Calculated properties

Crystal & Space group & Functional & Absolute local spin moment on Np including SOC [μB] & Total spin magnetic moment with spin-orbit coupling [μB per formula unit] \\
\hline
HgNpSnBr6 & P312 & r²SCAN+rVV10 & 2.88 & 2.88 \\